Simulation summary

When ThCr2Si2-type BaRu2As2 [I4/mmm] is calculated with DFT (r2SCAN), the superconducting temperature at other mu star (0.10) is 0.00 K and the superconducting temperature at other mu star (0.16) is 0.00 K. When NbMnP (niobium manganese phosphide) [P21/m] is calculated with DFT (r2SCAN), the magnetisation is 0.19 T and the spin polarisation at Fermi level is 25 %.